DFT results

ZrS (P63/mmc, hexagonal) by PET-MAD-S 1.6 (machine-learned potential) -> conventional cell volume (4 atoms) 71.50 Å³, volume per atom 17.87 Å³
LuLiF4 (P4/nbm, tetragonal) by DFT-r2SCAN -> conventional cell volume (12 atoms) 135.4 Å³, volume per atom 11.28 Å³
Al2Cd3ZnSrBaSi2 (P1, triclinic) by PET-OMAD-S (machine-learned potential) -> conventional cell volume 223.1 Å³, number of atoms in the cell 10
GeCl2 (P212121, orthorhombic) by DFT (LDA) -> conventional cell volume 289.9 Å³, number of formula units Z 4, volume per atom 24.16 Å³
Zn4Zr2SiGeN8 (P1) by DFT-PBE -> conventional cell volume 200.4 Å³, number of formula units Z 1
BeNa2K2P2 (R-3m, rhombohedral) by r2SCAN+rVV10 -> conventional cell volume (hexagonal axes) 578.8 Å³, number of atoms in the cell 21
AlBNAs (P3m1) by rev-vdW-DF2 -> conventional cell volume (Z = 1) 55.88 Å³, volume per atom 13.97 Å³
Mg2SnGeN4 (I-4) by DFT-HSE06 -> conventional cell volume 203.9 Å³, number of formula units Z 2, volume per atom 12.75 Å³
AlKH4 (I41/a, tetragonal) by DFT-r2SCAN -> conventional cell volume 360.0 Å³, number of atoms in the cell 24
CdK5As2 (P-3m1, trigonal) by r2SCAN+rVV10 -> conventional cell volume (8 atoms) 337.5 Å³
Li2ZnBr4 (I-4) by optB88-vdW -> conventional cell volume (14 atoms) 373.4 Å³
LuHAt2 (P63/mmc, hexagonal) by HSE06+D3 -> conventional cell volume (Z = 2) 222.8 Å³
Co5Se6 (R-3, rhombohedral) by DFT-r2SCAN -> conventional cell volume (hexagonal axes, 33 atoms) 533.9 Å³
AlInO3 (Cm, monoclinic) by SCAN -> conventional cell volume (20 atoms) 220.6 Å³
Mo8SnMg23N32 (Cm, monoclinic) by r2SCANh -> conventional cell volume (128 atoms) 1647 Å³, volume per atom 12.87 Å³
Pt3Ir (P4/mmm, tetragonal) by DFT-r2SCAN -> conventional cell volume 60.12 Å³, number of atoms in the cell 4
2H-WTe2 by r2SCAN+rVV10 -> conventional cell volume 154.1 Å³, number of atoms in the cell 6
Cu2Se (Pn-3m) by PET-OMAD-S+D3(BJ) (machine-learned potential) -> conventional cell volume 131.3 Å³, number of formula units Z 2
CuAgLaSc (F-43m, cubic) by PET-OMat-S (machine-learned potential) -> conventional cell volume 364.8 Å³, number of formula units Z 4
Sn8Cd7Cu16CaS32 (I-42m, tetragonal) by r2SCANh -> conventional cell volume (Z = 2) 2730 Å³
GaP by DFT-PBE -> conventional cell volume (8 atoms) 167.9 Å³, volume per atom 20.99 Å³
CsLaSeTe (R3m) by r2SCAN+D3(BJ)-ATM+SOC -> conventional cell volume (hexagonal axes, Z = 3) 472.3 Å³
CuAg2Sb (P4/mmm, tetragonal) by DFT-r2SCAN -> conventional cell volume 71.08 Å³, number of atoms in the cell 4, volume per atom 17.77 Å³
BaPtAl2 (R3m) by DFT-r2SCAN -> conventional cell volume (hexagonal axes) 306.1 Å³, number of formula units Z 3